With r²SCAN+U, we obtain for NaNp2F8 (P-1) an average Bader volume of Na of 9.0 Å³, an average Bader volume of Np of 16.3 Å³ and an average Bader volume of F of 14.2 Å³. Calculations on SrCaCoN2 (C2/m, No. 12) with r2SCAN yield an atomic volume of 17.1 A^3/atom.